Simulation summary

At the r2SCAN level, monoclinic Cd$_5$HgO$_6$ in C2/m, No. 12 shows a N(E) within ~0.4 eV of E$_F$ of 0.248 states/eV per atom.
At the r2SCAN level, rhombohedral CaNiCu$_2$ in R$\bar{3}$m, No. 166 shows an interband imaginary permittivity ε″ at 3 eV of 7.6 and an interband imaginary permittivity ε″ at 5 eV of 3.7.
At the r²SCAN+rVV10 level, tetragonal AuSn$_3$Se$_2$ in I4/mmm, No. 139 shows a 450 nm reflectance of 58 %, a 550 nm reflectance of 64 %, a 633 nm reflectance of 65 % and a 650 nm reflectance of 65 %.
According to r2SCAN, orthorhombic NbPd$_6$Au$_5$ in Cmmm, No. 65 has a Nb-4d N(E$_F$) per eV per Nb atom of 0.76, a Pd-4d N(E$_F$) per eV per Pd atom of 0.21 and an Au-5d N(E$_F$) per eV per Au atom of 0.10.